Computed values

SrB2C2 (space group I4/mcm); PBEsol+D3(BJ); volume 11.4 Å³ per atom